Crystal & Theory & Remark & Harmonic heat capacity (500 K) [J/(g K)] & Harmonic heat capacity (600 K) [J/(g K)] \\
\hline
a-ZnO–SnO$_2$–Al$_2$O$_3$–Ga$_2$O$_3$ (46.8 mol% ZnO, 36.3 mol% SnO$_2$, 11.1 mol% Al$_2$O$_3$, 5.8 mol% Ga$_2$O$_3$) & r²SCAN+rVV10 & a learned potential made the glass & 0.553 & 0.572 \\